Calculated properties

formula & space group & method & result \\
\hline
ScHf4NbSi4 & Pm, #6 & r²SCAN & unit cell volume 177.5 Å³; number of formula units Z 1; volume per atom 17.75 Å³ \\
VW6MnZn8Al16 & Pm, #6 & r2SCAN+rVV10 & unit cell volume 460.8 Å³; number of atoms in the cell 32 \\
LiRhCuSb & F-43m, #216 & r2SCAN+rVV10 & unit cell volume 232.0 Å³; number of formula units Z 4 \\
rock-salt GaAs & Fm-3m & rSCAN & unit cell volume 151.3 Å³; number of atoms in the cell 8 \\
NiRu2Ir3 & C2/m, #12 & r²SCAN & unit-cell volume 161.3 Å³; number of atoms in the cell 12; volume per atom 13.44 Å³ \\
zinc-blende ZnS & F-43m, #216 & HSE & volume of the conventional unit cell (Z = 4) 159.8 Å³ \\
Mn2Cd5Ga & Pbam, #55 & r2SCAN+rVV10 & unit cell volume 296.2 Å³; number of formula units Z 2; volume per atom 18.51 Å³ \\
hcp Pd & - & r²SCAN & cell volume 29.98 Å³; number of atoms in the cell 2 \\